DFT results

## K2PbTeO6 (R3)
DFT (r2SCAN) results
energy spacing of the two uppermost valence bands: 0.00 eV

## K3Pb2NbS6 (C2/m)
r²SCAN+rVV10 results
energy spacing of the two uppermost valence bands: 1.02 eV

## C$_{10}$H$_{16}$N$_2$O$_7$ (P1)
r²SCAN+rVV10 results
energy spacing of the two uppermost valence bands: 0.32 eV

## AgMgBr$_3$ (P$\bar{3}$1m)
r²SCAN+rVV10 results
energy spacing of the two uppermost valence bands: 0.00 eV

## C13H10Cl2N2O (P-1)
r²SCAN+rVV10 results
energy spacing of the two uppermost valence bands: 0.00 eV

## BaBiSbO6 (P-31c)
DFT (r2SCAN) results
energy spacing of the two uppermost valence bands: 0.00 eV

## NaTlBa2Br6 (R3)
r²SCAN+rVV10 results
energy spacing of the two uppermost valence bands: 0.75 eV

## K2PrCl5 (Pnma, orthorhombic)
r²SCAN+rVV10 results
energy spacing of the two uppermost valence bands: 0.00 eV

## CsLaBeSe3 (Cmcm)
r²SCAN+rVV10 results
energy spacing of the two uppermost valence bands: 0.00 eV

## C$_4$H$_{14}$B$_5$NO$_{11}$ (P$\bar{1}$)
r²SCAN+rVV10 results
energy spacing of the two uppermost valence bands: 0.02 eV

## SrCd$_3$O$_4$ (Cmmm)
DFT (r2SCAN) results
energy spacing of the two uppermost valence bands: 0.07 eV

## C$_8$H$_9$NO$_2$S (P$\bar{1}$)
r²SCAN+rVV10 results
energy spacing of the two uppermost valence bands: 0.16 eV